DFT results

Task: estimate the PBEsol result for WCu5 (space group Amm2) (biaxially strained by -3% in the (100) plane).
Answer: volume 12 Å^3/atom

Task: estimate the r2SCAN+rVV10 result for MoO2Br2 (space group Cc).
Answer: pressure derivative of the band gap -119 meV/GPa, calculated derivative of the band gap with respect to ln V 2.90 eV, calculated hydrostatic deformation potential of the lowest direct gap (dE/d ln V) 2.94 eV and bulk modulus 24.3 GPa

Task: estimate the r²SCAN result for scheelite-type thulium orthovanadate.
Answer: E_f -3.3 eV per atom

Q: What does r²SCAN give for HfZrZn3 (space group Cmcm)?
A: The nearest-neighbour spacing d(Zn–Zn) is 2.43 Å, the shortest Hf–Zn distance is 2.86 Å and the shortest Zr–Zn distance is 2.92 Å.